r2SCAN+rVV10 predicts that Ge2Te5 (space group R-3m) has a cell volume (hexagonal axes, 21 atoms) of 593.9 Å³ and a volume per atom of 28.28 Å³.
PBE+U gives CrGe9O20 (space group C2/m) a unit cell volume of 586.2 Å³ and a number of formula units Z of 2.
r2SCAN+D3(BJ) predicts that InSb5Te9 (space group P31m) has a cell volume of 494.2 Å³ and a number of atoms in the cell of 15.
DFT (r2SCAN) gives HfTiV4 intermetallic (space group R3m) a unit-cell volume (hexagonal axes, 18 atoms) of 286.7 Å³.
N12 predicts that RhPdZnAl (space group P4mm) (remark: doubtful: it relaxed to a cell whose proportions differ from the given one's by over 8%) has a volume of the conventional unit cell of 54.48 Å³ and a number of formula units Z of 1.
r2SCAN+D4 predicts that H2Si2O3 (space group R3m) has a conventional cell volume (hexagonal axes, Z = 3) of 314.8 Å³.
DFT (r2SCAN) predicts that Zn2Cd2SeTe3 (space group Amm2) has a cell volume (16 atoms) of 483.2 Å³.
DFT (r2SCAN) gives FeIr4Rh3 intermetallic (space group C2/m) a volume of the unit cell (Z = 2) of 221.8 Å³.
DFT (r2SCAN) predicts that half-Heusler TiPtSn has a cell volume of 237.1 Å³ and a number of atoms in the cell of 12.
DFT (PBEsol) gives CoCuGa6 intermetallic (space group P-6m2) a conventional cell volume of 121.8 Å³ and a number of formula units Z of 1.
r2SCAN+rVV10 gives the scandium aluminum zirconium selenide ScAlZrSe5 (space group Pm) a unit-cell volume (16 atoms) of 413.3 Å³.
HISS predicts that LaYBi intermetallic (space group P4/nmm) has a unit cell volume of 195.2 Å³, a number of atoms in the cell of 6 and a volume per atom of 32.54 Å³.
DFT (r2SCAN) gives Ho2C2Te (space group C2/c) a cell volume of 394.4 Å³, a number of atoms in the cell of 20 and a volume per atom of 19.72 Å³.
DFT-LDA predicts that Se (space group Pm-3m) has a unit cell volume of 21.18 Å³ and a number of atoms in the cell of 1.
DFT (PBEsol) predicts that the magnesium aluminum hafnium oxide MgAl2HfO6 (space group R3) has a unit cell volume (hexagonal axes) of 290.9 Å³ and a number of atoms in the cell of 30.
DFT (r2SCAN) predicts that TbPoF (space group P2_13) has a volume of the conventional unit cell of 281.3 Å³ and a number of formula units Z of 4.
DFT-LDA predicts that Pd has a cell volume (4 atoms) of 56.90 Å³.
MACE-MPA-0 (machine-learned potential) predicts that the barium calcium oxide Ba2CaO3 (space group Immm) has a cell volume V (12 atoms) of 230.4 Å³ and a volume per atom of 19.20 Å³.
r2SCAN+rVV10 gives the silver telluride AgTe5 (space group Cmcm) a cell volume V of 704.9 Å³ and a number of formula units Z of 4.
DFT (r2SCAN) predicts that the zirconium iron germanide Zr4Fe7Ge6 (space group Im-3m) has a conventional cell volume (Z = 2) of 521.7 Å³ and a volume per atom of 15.34 Å³.
BEEF-vdW predicts that PbZn3TeS3 (space group Pm) has a cell volume V of 205.0 Å³ and a number of formula units Z of 1.
DFT-LDA predicts that simple cubic Bi (space group Pm-3m) has a unit-cell volume (1 atom) of 32.78 Å³ and a volume per atom of 32.78 Å³.
hybrid DFT (HSE06) predicts that TiRu3 (space group I4/mmm) has a unit cell volume (8 atoms) of 110.4 Å³.
DFT (r2SCAN) predicts that the lutetium copper sulfide LuCuS2 (space group P3m1) has a conventional cell volume of 77.52 Å³, a number of formula units Z of 1 and a volume per atom of 19.38 Å³.
DFT (PBEsol) gives MoIr4Cu3Al4 intermetallic (space group C2) a conventional cell volume of 326.6 Å³ and a number of atoms in the cell of 24.
hybrid DFT (HSE06) predicts that In3Ga2P2Sb3 (space group R3m) has a cell volume V (hexagonal axes, 30 atoms) of 866.5 Å³.
DFT-LDA gives the strontium calcium selenide SrCaSe4 (space group P4/nbm) a unit cell volume of 291.5 Å³ and a number of atoms in the cell of 12.
DFT (PBEsol) gives RuGa2 intermetallic (space group Fddd) a volume of the unit cell (Z = 8) of 332.3 Å³.
r2SCAN+rVV10 predicts that SnTeO4 (space group C2) has a cell volume V of 474.5 Å³ and a number of formula units Z of 6.
r2SCAN+rVV10 predicts that Ba(IO3)(NO3) (space group Pmn2_1) has a volume of the unit cell (Z = 2) of 310.9 Å³.
DFT (PBEsol) predicts that Ni2CuIn (space group Pmmn) has a cell volume of 102.3 Å³ and a number of formula units Z of 2.
r2SCAN+D3(BJ)-ATM gives the aluminum rhodium fluoride AlRhF6 (space group R-3) a volume of the conventional unit cell (hexagonal axes) of 263.4 Å³ and a number of atoms in the cell of 24.